Simulation summary

r2SCAN+rVV10 predicts that fcc platinum(111) on rhombohedral RbLaO₂(0001) (remark: this method failed a lab check: work of separation) has a W_sep of 0.647 J m-2.

hybrid DFT (HSE06) gives BeP₂ (C2/c) a heat of formation of -0.41 eV/atom.

r2SCAN+rVV10 gives ScBiTl₂S₄ (P2/m) an effective electron mass m*_e (∥ [101]) of 0.20 mₑ, an effective electron mass in the b direction of 0.21 mₑ and a m_e* (8° from [10−1]) of 0.77 mₑ.

r2SCAN+rVV10 predicts that Sn₂In₂RbBr₇ (Imm2) has an electron effective mass along a of 0.36 mₑ, an effective electron mass in the b direction of 1.2 mₑ and an electron m* (∥ c) of 1.3 mₑ.